At the DFT-HSE06 level, Cd₃PCl₃ (space group P-3m1) (remark: or more) shows a largest eigenvalue of the HSE06 hole effective mass tensor of 50 mₑ.